Computed values

Task: estimate the r²SCAN+D3(BJ) result for SnPt2S6 in C2/m.
Answer: directional harmonic mean hole mass ⟨1/mh*⟩⁻¹ 1.160 m₀